Simulation summary

1. Sr5P4 in Cmce, electrons: HSE06+SOC thermoelectric power at 900 K and a carrier density of 1e+18 cm⁻³ -774 uV/K, thermoelectric power at 900 K and a carrier density of 1e+19 cm⁻³ -579 uV/K, thermoelectric power at 900 K and a carrier density of 1e+20 cm⁻³ -380 uV/K, thermoelectric power at 900 K and a carrier density of 1e+21 cm⁻³ -177 uV/K
2. rhombohedral HgGaSbTe in R3m, no. 160, n-type carriers: HSE06+SOC thermoelectric power at 900 K and a carrier density of 1e+18 cm⁻³ -82 uV/K, thermoelectric power at 900 K and a carrier density of 1e+19 cm⁻³ -121 uV/K
3. tetragonal MgRuSn4 in I4/mcm, no. 140, hole transport: r2SCAN+SOC (remark: The undoped crystal's own electrons and holes change the coefficient by 10 μV/K or more up to 10²¹ per cm³ at 300 K, up to 10²¹ at 600 K and up to 10²¹ at 900 K, and the second set's often at heavier doping and lower temperature too. Those values, of which some even have their sign reversed, hang on the overlap, and on giving electrons and holes the same relaxation time. HSE06 gives these bands no gap) thermoelectric power at 900 K and a carrier density of 1e+18 cm⁻³ -1 uV/K, thermoelectric power at 900 K and a carrier density of 1e+19 cm⁻³ -1 uV/K, thermoelectric power at 900 K and a carrier density of 1e+20 cm⁻³ 1 uV/K, thermoelectric power at 900 K and a carrier density of 1e+21 cm⁻³ 15 uV/K
4. orthorhombic Ba3AlP3 in Cmce, no. 64, n-type carriers: HSE06+SOC thermoelectric power at 900 K and a carrier density of 1e+18 cm⁻³ -603 uV/K, thermoelectric power at 900 K and a carrier density of 1e+19 cm⁻³ -407 uV/K, thermoelectric power at 900 K and a carrier density of 1e+20 cm⁻³ -217 uV/K, thermoelectric power at 900 K and a carrier density of 1e+21 cm⁻³ -74 uV/K